Computed values

We ran DFT-r2SCAN on Zr4Zn2O [C2/m] and found that its unit cell volume (14 atoms) is 245.7 Å³. When Ti2N2S [Cmc21] is calculated with DFT-r2SCAN, the unit cell volume is 360.8 Å³ and the number of formula units Z is 4. We ran PET-OMAD-S (machine-learned potential) on GeSc2Se2Te2 [I-4m2] and found that its unit cell volume (Z = 2) is 352.3 Å³. We ran SCAN+rVV10 on Ca4Pd [Pm-3m] and found that its unit cell volume (Z = 1) is 182.0 Å³. We ran DFT-r2SCAN on Na3Li3Fe2F12 [Ia-3d] and found that its unit cell volume is 1861 Å³ and its number of formula units Z is 8. We ran Stillinger-Weber (force field) on ZnHg4SSeTe3 [Cm] and found that its unit cell volume (20 atoms) is 586.9 Å³. We ran DFT-PBE on Ni4GeSi3 [R3] and found that its unit cell volume (hexagonal axes) is 288.0 Å³, its number of formula units Z is 3 and its volume per atom is 12.00 Å³. When Ca4CdAs [P4/mmm] is calculated with DFT-r2SCAN, the unit cell volume is 194.4 Å³ and the number of formula units Z is 1. When PtPd3Si3Ge [Cc] is calculated with PET-OMat-S (machine-learned potential), the unit cell volume is 497.6 Å³, the number of formula units Z is 4 and the volume per atom is 15.55 Å³. We ran r2SCAN0 on K2Au2SnS4 [P-1] and found that its unit cell volume is 496.1 Å³ and its number of formula units Z is 2. When Mg3PtPd [Cmcm] is calculated with PET-MAD-S 1.6 (machine-learned potential), the unit cell volume is 333.1 Å³ and the number of formula units Z is 4. When stannic oxide [Fd-3m] is calculated with r2SCAN+rVV10, the unit cell volume is 685.4 Å³ and the number of atoms in the cell is 24. We ran DFT-PBEsol on Mo5V3 [Cmmm] and found that its unit cell volume is 229.9 Å³ and its number of formula units Z is 2. When Ba2Al3GaO8 [P3] is calculated with MACE-MPA-0 (machine-learned potential), the unit cell volume is 220.9 Å³, the number of formula units Z is 1 and the volume per atom is 15.78 Å³. We ran DFT-PBE on rocksalt magnesium telluride and found that its unit cell volume (Z = 4) is 213.3 Å³. We ran DFT (LDA) on LiTaNbS4 [P2/m] and found that its unit cell volume (7 atoms) is 118.0 Å³ and its volume per atom is 16.85 Å³. When AlB2-type HfB2 [P6/mmm] is calculated with DFT-r2SCAN, the unit cell volume is 29.64 Å³ and the number of formula units Z is 1. We ran SevenNet-l3i5 (machine-learned potential) on VNbCo6 [P4/mmm] and found that its unit cell volume is 92.58 Å³ and its number of formula units Z is 1. When SrCaO2 [I41/amd] is calculated with SOGGA11, the unit cell volume is 262.4 Å³, the number of formula units Z is 4 and the volume per atom is 16.40 Å³. When BaLaAu2Zn2 [P-3m1] is calculated with DFT-HSE06, the unit cell volume is 157.5 Å³ and the number of atoms in the cell is 6. We ran DFT-HSE06 on NaAlS2 [R-3m] and found that its unit cell volume (hexagonal axes, 12 atoms) is 255.8 Å³. We ran DFT-PBEsol on ordered PbS0.5Te0.5 [P4/mmm] and found that its unit cell volume (4 atoms) is 119.3 Å³. We ran DFT-PBEsol on Si2GeSn [Ama2] and found that its unit cell volume is 383.2 Å³, its number of formula units Z is 4 and its volume per atom is 23.95 Å³. We ran DFT-PBE on TiNiGe2 [Pmn21] and found that its unit cell volume is 121.5 Å³ and its number of atoms in the cell is 8. We ran r2SCAN+rVV10 on TlDyS2 [R-3m] and found that its unit cell volume (hexagonal axes) is 307.4 Å³, its number of atoms in the cell is 12 and its volume per atom is 25.62 Å³. We ran DFT-r2SCAN on ordered Zr0.5Ti0.5Cl3 [Fm-3m] (remark: not the ground state) and found that its unit cell volume is 968.2 Å³, its number of atoms in the cell is 32 and its volume per atom is 30.26 Å³. We ran DFT-r2SCAN on Fe3CrN4 [P-4m2] and found that its unit cell volume (8 atoms) is 86.80 Å³ and its volume per atom is 10.85 Å³. When TiNbSe2Te2 [C2/m] is calculated with rev-vdW-DF2, the unit cell volume is 590.8 Å³ and the number of atoms in the cell is 24. We ran DFT-r2SCAN on Cs2OsZnC6N6 [Fm-3m] and found that its unit cell volume (Z = 4) is 1200 Å³ and its volume per atom is 18.74 Å³. When CaYHf2N4 [P2/m] is calculated with DFT-r2SCAN, the unit cell volume (Z = 1) is 102.7 Å³. When Ni [R-3m] is calculated with MS-B86bl, the unit cell volume (hexagonal axes) is 94.99 Å³ and the number of atoms in the cell is 9. When Hf4WN4 [I4/m] is calculated with MACE-MPA-0 (machine-learned potential), the unit cell volume is 223.9 Å³ and the number of formula units Z is 2.